Calculated properties

When Ba1 O3 Pb1 Sn1 in Cc is calculated with AM05, the unit cell volume is 514.6 Å³ and the number of atoms in the cell is 24.

When Al5P2SbAs2 in C2 is calculated with PET-MAD-S 1.6 (machine-learned potential), the cell volume is 461.9 Å³ and the number of formula units Z is 2.